Computed values

compound & space group & system & method & remark & result \\
\hline
tetragonal intermetallic MgIr₅Ga₄ & P4/mmm, No. 123 & - & DFT (r2SCAN) & - & average volume per atom 14.0 Å³ per atom \\
monoclinic Ca₄GeI₄ & C2/m, No. 12 & - & r2SCAN+rVV10 shifted to the HSE06 gap & - & calculated E_onset − Eg 0.13 eV; threshold energy for direct absorption of 10 per micrometer 2.17 eV; direct contribution to the absorption coefficient at 589 nm 7.9 per μm; photovoltaic efficiency limit of a 0.5 μm film from direct optical transitions 27.0 % \\
orthorhombic Bi₂Se₂S & Immm, No. 71 & hole-type charge carriers & HSE06 + SOC & - & thermopower at 900 K for a doping level of 1e+18 cm⁻³ -53 μV/K; thermopower at 900 K for a doping level of 1e+19 cm⁻³ 4 μV/K; thermopower at 900 K for a doping level of 1e+20 cm⁻³ 214 μV/K; thermopower at 900 K for a doping level of 1e+21 cm⁻³ 111 μV/K \\
monoclinic sodium indium arsenide NaInAs & C2/m, No. 12 & - & hybrid DFT (HSE06) & - & E_form -0.44 eV/atom \\
orthorhombic ytterbium nickel boride Yb₂Ni₃B₆ & Cmmm, No. 65 & - & DFT (r2SCAN) & - & electronic density of states at the Fermi level N(EF) 0.89 per eV per atom \\
ScVO4 & P2/c & - & r2SCAN+U & - & magnetic moment 0.00 Bohr magnetons per atom \\
C14 Laves phase ErOs₂ & - & - & DFT (r2SCAN) & - & shear modulus μ 49.8 GPa; E 139 GPa; Poisson coefficient 0.40; ρ 17.3 g/cm³; bulk modulus of elasticity 233 GPa; universal anisotropy factor AU 0.12 \\
cubic magnesium osmium oxide Mg₃OsO₆ & Ia3̄, No. 206 & - & DFT (r2SCAN) & - & ρ 5.60 g/cm³; E_coh 5.23 eV/atom; total DOS at the Fermi energy 0.228 per eV per atom \\
trigonal Ti₉Si₂C₈ & P3̄m1, No. 164 & - & DFT (r2SCAN) & - & E_form -0.89 eV/atom \\
orthorhombic Mo₂O₄(P₂O₇) & Pnma, No. 62 & interstitial Li (Liᵢ) & DD-RSH-CAM & further charges may be stable & trap level Et − Ev (1+/0) 4.54 eV; trap depth Ec − Et (1+/0) 1.70 eV \\
M'-type LuTaO₄ & - & Ta vacancy (VTa) & r2SCAN with HSE06 band edges & further charges may be stable & FWHM at 300 K of the luminescence from hole capture by a centre of charge -2 0.72 eV \\
monoclinic intermetallic TaNi₆Cu₅ & P2/m, No. 10 & - & DFT (r2SCAN) & - & density of states at the Fermi energy including spin-orbit interaction 0.43 per eV per atom; cohesion energy calculated with SO coupling 4.57 eV/atom \\
orthorhombic lanthanum aluminum tin oxide La₄AlSnO & Cmcm, No. 63 & - & DFT (r2SCAN) & - & ρλ along the worst axis 36.5 ×10⁻¹⁶ Ω m²; transport spin polarization Pt 6 % \\
monoclinic SOBr₂ & P2₁/m, No. 11 & - & rVV10 & - & electron band mass 1.95 m_0 \\
CdZnTeSe & Cc & (001) surface, ending in Zn (out of CdZn) over TeSe, from the bulk band edges & hybrid DFT (HSE06) & - & surface electron affinity 3.93 eV \\
Fm-3m Au(110) on Cmcm Al2TiO5(011), fit 2 & - & - & r2SCAN+rVV10 & this method failed a lab check: work of separation & work of separation 0.541 J m⁻² \\
cubic SiAs₄Se₈ & F4̄3m, No. 216 & temp. 300 K & r2SCAN+rVV10 & - & phonon frequency below which 50% of the heat is carried for a grain size of 100 nm 31 cm^-1; phonon frequency below which 90% of the heat is carried for a grain size of 100 nm 89 cm^-1 \\
orthorhombic Ca₂HgSSe₂ & Cmc2₁, No. 36 & - & DFT-PBEsol & - & average volume per atom 28.8 Å³ per atom \\
Nb12ZnGa3 & Pmmm & - & DFT (r2SCAN) & - & L* value 82; a* value 2; b* (CIELAB color) 5; chroma C* 5 \\
triclinic C₁₄H₁₂ClN₅ & P1̄, No. 2 & - & r2SCAN+rVV10 & - & elastic modulus c44 7.4 GPa; elastic modulus c55 7.2 GPa; elastic modulus c66 9.4 GPa; elastic modulus c14 0.6 GPa; elastic modulus c15 0.9 GPa; elastic modulus c16 -1.5 GPa \\
Mo3VS4Se4 & Imm2 & W substituting for Mo (next to 4 S and 2 Se), 1 in 6 & HISS & - & mean density of states in a window of roughly ±0.4 eV centred on EF 0.191 states/eV per atom \\
trigonal CrMoCN & P3m1, No. 156 & -1% isotropic strain within the (0001) plane & DFT-PBEsol & - & unit-cell edge length a 2.754 Å; unit cell dimension c 5.426 Å; ρ 8.105 g/cm³; ⟨dNN⟩ 2.057 Å; minimum distance from N to its nearest neighbors 2.036 Å; longest N–neighbour distance in the first coordination sphere 2.149 Å \\
monoclinic AgVMoTeO₈ & P2/c, No. 13 & - & DFT (r2SCAN) & - & E_form -1.71 eV/atom \\
CaFe2O4-type BaDy₂O₄ & - & - & PBE0 & 4f levels left out & calculated band-gap energy 5.51 eV \\